EuGa2(SeO3)4 in P2/m | r2SCAN | energy above the ground-state hull: 15 meV per atom | cohesive energy (E_coh): 4.20 eV atom⁻¹ | volumetric mass density: 5.01 g/cm³
hexagonal Rh2B3 (rhodium boride) in P6_3/mmc | HSE06 | bulk modulus B0: 283 GPa
tetragonal Mn-Pd-Bi compound Mn2Pd9Bi in P4/mmm | r2SCAN | manganese site moment: 4.19 Bohr magnetons
MnP-type NiSi in Pnma | HSEsol | DOS near EF (about ±0.4 eV): 0.185 states/eV per atom
orthorhombic zinc metagermanate in Amm2 | r2SCAN | O 2p orbital occupancy per atom: 5.1 | band center ε_2p − E_VBM of occupied O states: -3.44 eV
monoclinic Pd2SnO6 (palladium tin oxide) in C2/m | r²SCAN+rVV10 | energy above the ground-state hull: 102 meV per atom | cohesive energy (E_coh): 4.16 eV atom⁻¹ | volumetric mass density: 6.71 g/cm³ | spin-orbit-corrected formation energy per atom: -0.887 eV atom⁻¹
tetragonal CoFeCl4 (cobalt iron chloride) in P-42c | r²SCAN+U+rVV10 | Vzz at the Co nucleus: -0.63 ×10²¹ V/m² | EFG asymmetry parameter η at the Co site: 0.00 | abs(CQ) for Co: 6.41 MHz | highest Co NQR frequency: 1.37 MHz | Vzz at the Fe nucleus: 18.2 ×10²¹ V/m² | EFG asymmetry parameter η at the Fe site: 0.51
stannite copper manganese tin selenide in I-42m, biaxially strained by +2% in the (001) plane | PBEsol | lowest zone-center optical phonon frequency (negative if imaginary): 53.78 cm^-1
rhombohedral Ag-Cu-Al compound Ag2CuAl2 in R3m | PBEsol | cell volume per atom: 15.3 Å^3/atom
Hf2Ti2O in P4/mmm, +2% uniaxial strain along [110], other dimensions held | PBEsol (remark: without LO-TO splitting) | highest optical phonon frequency at Γ: 484 cm^-1
hexagonal Pd6Sb2P in P-62m | r2SCAN | calculated Eg: 0.00 eV
tetragonal Cs4AgAuBr2 (cesium silver gold bromide) in I4/mmm | HSE06 | calculated Eg: 1.86 eV
β-NaFeO2-type magnesium silicon nitride, hydrogen interstitial defect (H_i) | r²SCAN with HSE06 band edges | (−1/+1) CTL above the VBM: 3.35 eV | (−1/+1) CTL below the CBM: 2.18 eV
rhombohedral scandium sesquisulfide in R-3c | PET-MAD-S 1.6+D3(BJ) (machine-learned potential) | cell volume per atom: 21.0 Å^3/atom
ThFe4Al8 in I4/mmm | r2SCAN | elastic constant C11: 269 GPa | elastic constant C12: 45.6 GPa | elastic constant C13: 37.9 GPa | elastic constant C33: 278 GPa | elastic constant C44: 66.3 GPa | elastic constant C66: 79.7 GPa
Lu4Sc2RhO12 in P1 | r2SCAN | volumetric mass density: 7.767 g/cm³ | mean NN distance: 2.033 angstrom | lattice parameter along the a axis: 6.177 angstrom | lattice parameter b: 6.228 angstrom | cell parameter along the c axis: 6.274 angstrom | mean distance between the rhodium site and the 6 closest atoms: 1.940 angstrom